Computed values

crystal	theory	remark	vibrational entropy at 300 K [k_B per atom]	zero-point vibrational energy [meV per atom]
amorphous Ni61Pt22B17	r2SCAN	a learned potential made the glass	3.60	41.4
amorphous C76Si14O10 (mass density 2.637 g cm⁻³)	r2SCAN+rVV10	a learned potential made the glass	0.897	144